| Formula | Space group | System | Functional | Result |
|---|---|---|---|---|
| Ga3Ir2RuZr3 | P-62m, #189 | - | r2SCAN | atomic volume 16.9 Å³/atom |
| ZnMg4Se5 | R3m, #160 | - | r2SCAN+rVV10 | average on-site force constant of Mg 104 N/m; average on-site force constant of Zn 84 N/m; average on-site force constant of Se 118 N/m |
| NbPbTl3O5 | Cm, #8 | - | HSE06, of the electrons alone, at long wavelengths | n_max − n_min 0.082; optical index n 2.565 |
| orthorhombic germanium disulfide | Fdd2, #43 | - | r2SCAN+rVV10 | hole mass along the a-axis 6.7 m0; hole effective mass along [001] 7.0 m0; effective hole mass parallel to b 11 m0 |
| titanium monotelluride (TiTe) | I41md, #109 | - | r2SCAN | wavelength of the dip in reflectivity 620 nm; reflectance at the dip minimum 39 % |
| CdK3B5O10 | P21/c, #14 | - | HSE06 | calculated E_g^dir 5.73 eV; calculated energy gap including spin-orbit interaction 5.67 eV |
| SrMgH4 | Cmc21 | - | r2SCAN | m_e* (DOS) 1.6 m0; conduction band effective density of states N_c at 300 K 5e+19 per cm³; gap to the next-higher conduction band 0.50 eV; hole effective mass 0.91 m0; hole density-of-states effective mass 0.88 m0; effective valence band density of states (300 K) 2.1e+19 per cm³ |
| CuLa2S4 | P21/c, #14 | hole carriers | r2SCAN+SOC | Seebeck coefficient S at T = 300 K and doping concentration 1e+18 cm⁻³ 589 μV K⁻¹; Seebeck coefficient S at T = 300 K and doping concentration 1e+19 cm⁻³ 391 μV K⁻¹; Seebeck coefficient S at T = 300 K and doping concentration 1e+20 cm⁻³ 196 μV K⁻¹ |